CuAg6 (space group I4/mmm), neutral antisite Cu on the Ag sublattice (site 2 of 3), 35-atom cell, Cu-rich
functional: DFT (PBEsol)
formation energy: 0.4 eV

SnPb3Se2Te2 (space group R3m), neutral vacancy on the Te sublattice (next to 6 Pb), 32-atom cell, from the pure elements
functional: hybrid DFT (HSE06)
remark: doubtful: it includes the strain energy of another functional's geometry
formation energy: 2.2 eV

Hf3Ge (space group P1), neutral vacancy on the Hf sublattice (next to 3 Ge and 10 Hf), 32-atom cell, Hf-rich
functional: DFT (r2SCAN)
formation energy: 3.1 eV

GaRu3Ti2 (space group P-3m1), neutral antisite Ti on the Ru sublattice (next to 1 Ga, 6 Ru and 7 Ti), 36-atom cell, from the pure elements
functional: PET-MAD-S 1.6 (machine-learned potential)
formation energy: 1.7 eV

YBiV2O8 (space group I-4m2), neutral Bi vacancy, Bi-rich
functional: DFT (r2SCAN)
formation energy: 8.4 eV

LaAu6Si2 (space group P4/mmm), neutral Si vacancy, 36-atom cell, from the pure elements
functional: BEEF-vdW
remark: doubtful: it includes the strain energy of another functional's geometry
formation energy: 0.7 eV

Fe2EuP2 (space group I4/mmm), neutral vacancy on the Fe sublattice, 25-atom cell, from the pure elements
functional: PET-OMat-S (machine-learned potential)
formation energy: 1.5 eV

Nb7TaAsP7 (space group P2), neutral antisite As on the Nb sublattice (site 3 of 5), 32-atom cell, from the pure elements
functional: DFT (r2SCAN)
formation energy: 4.6 eV

Co4FeHf (space group F-43m), neutral antisite Co on the Hf sublattice, 24-atom cell, from the pure elements
functional: r2SCAN+rVV10
formation energy: 1.7 eV

Y6Rh5Ga (space group C2/m), neutral Y vacancy (next to 2 Ga, 6 Rh and 6 Y), 24-atom cell, from the pure elements
functional: DFT (PBEsol)
formation energy: 1.7 eV

Bi3Ga3Zr10 (space group P-62m), neutral vacancy on the Zr sublattice (next to 2 Bi, 3 Ga and 10 Zr), 32-atom cell, from the pure elements
functional: r2SCAN+SOC
remark: doubtful: it includes the strain energy of another functional's geometry
formation energy: 3.0 eV

Tl2PdF5 (space group P4/mmm), neutral native Pd interstitial, 32-atom cell, from the pure elements
functional: DFT (r2SCAN)
formation energy: 1.1 eV